DFT results

## Ca2Al2SiO7 (space group P21), (10-1) surface, ending in O over AlO
r²SCAN results
surface formation energy: 1.2 J/m^2

## AlAsSiTe3Zn (space group Cm), (001) slab
r²SCAN results
surface formation energy: 0.3 J/m^2

## Nb3P (space group I-4), (100) surface, ending in Nb over P and Nb
r²SCAN results
surface formation energy: 2.4 J/m^2

## indium monotelluride (space group Fm-3m), (210) slab
r2SCAN+rVV10 results
surface formation energy: 0.5 J/m^2